First-principles data

r2SCAN run on crystalline Ta3Ni on amorphous ZrO2 (remark: a learned potential made the glass; this method failed its lab check) finished: effective metal work function = 3.738 eV
r2SCAN run on crystalline VN on amorphous ZrO2 with 2 O/nm² between them (remark: a learned potential made the glass; this method failed its lab check) finished: effective metal work function = 4.345 eV
r2SCAN run on film of crystalline HfZrC₂ on amorphous HfO₂ (remark: a learned potential made the glass; this method failed its lab check) finished: effective metal work function = 4.595 eV
r2SCAN run on film of Al₃Mo on amorphous Al₂O₃ (remark: a learned potential made the glass; this method failed a lab check: effective work function on HfO₂) finished: effective metal work function = 3.937 eV
r2SCAN run on film of crystalline PdZn on amorphous HfSiO₄ (remark: a learned potential made the glass; this method failed its lab check) finished: effective metal work function = 4.792 eV
r2SCAN run on film of Pt₃Mo on amorphous Al₂O₃ (remark: a learned potential made the glass; this method failed a lab check: effective work function on HfO₂) finished: effective metal work function = 4.969 eV
r2SCAN run on film of Sr₃Ru on amorphous ZrO₂ (remark: a learned potential made the glass; this method failed a lab check: effective work function on HfO₂) finished: effective metal work function = 3.556 eV
r2SCAN run on film of W₃Re on amorphous SiO₂ (remark: a learned potential made the glass) finished: effective metal work function = 4.23 eV, vacuum WF of the gate electrode with the dielectric removed = 4.28 eV, unrelaxed W_sep = 1.80 J m-2